Computed values

With DFT-r2SCAN, we obtain for CuGa2 on AlGaN2(10-10) an interfacial energy per unit area (γ_int) of 1.31 J m⁻².

With DFT-r2SCAN, we obtain for CdSe(0001) contacted by Mo3Si an interfacial energy per unit area (γ_int) of 1.26 J m⁻².

Calculations on Si(110) contacted by Ca2In with DFT-r2SCAN yield an interfacial energy per unit area (γ_int) of 0.16 J m⁻².